Simulation summary

crystal  symmetry  system  functional  E_ads(O) from r2SCAN [eV]  r²SCAN adsorption energy of CO [eV]  atomic oxygen adsorption energy minus CO adsorption energy from the r²SCAN meta-GGA [eV]
PdAsS  P213  (100) surface  r²SCAN  1.41  -0.34  1.749